| crystal | symmetry | system | method | remark | photoluminescence linewidth at 300 K for recombination of a valence-band hole with the defect in charge state 0 [eV] |
|---|---|---|---|---|---|
| TiSn3O8 | Immm | Nb on Ti's site | DFT-HSE06 | further charges may be stable | 0.62 |